DFT results

Within SevenNet-0 (machine-learned potential), BaGeF in R-3m is found to have an elastic stiffness coefficient c44 of 16.38 GPa, a νH of 0.360, a vL (polycrystal) of 3.858 km/s, an isotropic aggregate VS of 1.804 km/s and an elastic Debye temperature θD of 205.6 K. NaCuHgSnS4 in I-4 was studied in MACE-MPA-0 (machine-learned potential), where its elastic stiffness coefficient c44 equals 20.69 GPa, its νH equals 0.354, its vL (polycrystal) equals 3.758 km/s, its isotropic aggregate VS equals 1.788 km/s and its elastic Debye temperature θD equals 205.6 K. Within MACE-MPA-0 (machine-learned potential), BaLiSi (barium lithium silicide) in P63/mmc is found to have an elastic stiffness coefficient c44 of 21.63 GPa, a νH of 0.274, a vL (polycrystal) of 4.032 km/s, an isotropic aggregate VS of 2.251 km/s and an elastic Debye temperature θD of 241.1 K. Within MACE-MPA-0 (machine-learned potential), rubidium aluminate in I-42d is found to have an elastic stiffness coefficient c44 of 26.89 GPa, a νH of 0.311, a vL (polycrystal) of 5.428 km/s, an isotropic aggregate VS of 2.843 km/s and an elastic Debye temperature θD of 374.8 K. Within DFT-HSE06, the Ba-Sr-Ga compound BaSrGa in F-43m is found to have an elastic stiffness coefficient c44 of 6.31 GPa, a νH of 0.282, a vL (polycrystal) of 2.887 km/s, an isotropic aggregate VS of 1.591 km/s and an elastic Debye temperature θD of 150.5 K. Within SevenNet-l3i5 (machine-learned potential), Au2Ag3 in R-3m is found to have an elastic stiffness coefficient c44 of 17.38 GPa, a νH of 0.420, a vL (polycrystal) of 3.248 km/s, an isotropic aggregate VS of 1.204 km/s and an elastic Debye temperature θD of 155.2 K. Within BEEF-vdW, the Ir-Pb compound IrPb2 in Fm-3m is found to have an elastic stiffness coefficient c44 of 17.95 GPa, a νH of 0.358, a vL (polycrystal) of 2.845 km/s, an isotropic aggregate VS of 1.337 km/s and an elastic Debye temperature θD of 151.6 K. the Sc-Pt-Ga compound ScPtGa in P-62m was studied in PET-OMat-S (machine-learned potential), where its elastic stiffness coefficient c44 equals 62.32 GPa and its νH equals 0.315. Li4ZrS4 (lithium zirconium sulfide) in I-42m was studied in SevenNet-0 (machine-learned potential), where its elastic stiffness coefficient c44 equals 10.37 GPa, its νH equals 0.275, its vL (polycrystal) equals 4.461 km/s, its isotropic aggregate VS equals 2.484 km/s and its elastic Debye temperature θD equals 291.5 K. the Mg-Y-Al-Pb compound MgYAlPb2 in P3m1 was studied in PET-OMat-S (machine-learned potential), where its elastic stiffness coefficient c44 equals 19.00 GPa, its νH equals 0.316, its vL (polycrystal) equals 3.311 km/s, its isotropic aggregate VS equals 1.717 km/s and its elastic Debye temperature θD equals 189.0 K. Within DFT-PBEsol, Li2BeSi (lithium beryllium silicide) in F-43m is found to have an elastic stiffness coefficient c44 of 79.43 GPa, a νH of 0.126, a vL (polycrystal) of 9.201 km/s, an isotropic aggregate VS of 6.021 km/s and an elastic Debye temperature θD of 868.6 K. Ag3VTe4 (silver vanadium telluride) in P-43m was studied in DFT (LDA), where its elastic stiffness coefficient c44 equals 7.77 GPa, its νH equals 0.326, its vL (polycrystal) equals 2.471 km/s, its isotropic aggregate VS equals 1.257 km/s and its elastic Debye temperature θD equals 136.5 K.